First-principles data

Task: estimate the r2SCAN result for Sc4Ru2ZnSn [#166].
Answer: mean Bader charge (Sc) 1.48 e, mean Bader charge (Ru) -1.90 e, mean Bader charge (Zn) -0.92 e and mean Bader charge (Sn) -1.22 e

Task: estimate the r2SCAN result for ordered MgIn1.75Ga0.25 [#2].
Answer: mean Bader charge (Mg) 1.41 e, mean Bader charge (In) -0.72 e and mean Bader charge (Ga) -0.62 e

Q: What does r2SCAN give for Ag4ZnIn7 [#164]?
A: The mean Bader charge (Ag) is -0.25 e, the mean Bader charge (Zn) is -0.04 e and the mean Bader charge (In) is 0.15 e.

Task: estimate the r²SCAN+rVV10 result for C12H16INO2S [#4].
Answer: mean Bader charge (C) 0.01 e, mean Bader charge (H) 0.05 e, mean Bader charge (O) -1.39 e, mean Bader charge (N) -1.35 e, mean Bader charge (S) 3.18 e and mean Bader charge (I) -0.01 e